DFT results

Calculations on the orthorhombic LiO3 (1 3 0) surface [Imm2, no. 44] (outermost layer O, subsurface LiO) with DFT-r2SCAN yield an occupied surface-state energy relative to the VBM of 0.23 eV and a tensile surface stress τ averaged over in-plane directions of -0.2 N/m.
With DFT-r2SCAN, we obtain for monoclinic Y5Os4Si14 [P21/c, no. 14] an atomic volume of 17.6 A^3/atom.